Computed values

Crystal & Space group & Theory & Formation energy per atom [eV/atom] \\
\hline
CaMg$_{2}$Ni$_{2}$ & I4/mmm, tetragonal & r²SCAN & -0.04 \\